Q: What does PBE give for CrSi2 (chromium disilicide) (space group I4/mmm)?
A: The magnetic moment per atom is 0.00 Bohr magnetons per atom.